Computed values

- double perovskite Ca2InOsO6: Meep, on r2SCAN with the gap of HSE06 wire grid polarizer contrast ratio at 193 nm 13.2 dB, WGP transmittance at 193 nm 47 %
- Ba4CaTiNb2O12 (space group Fd-3m): Meep, on r2SCAN with the gap of HSE06 wire grid polarizer contrast ratio at 193 nm 46.8 dB, WGP transmittance at 193 nm 28 %
- YRhSn (space group P-62m): Meep, on r2SCAN wire grid polarizer contrast ratio at 193 nm 16.8 dB, WGP transmittance at 193 nm 29 %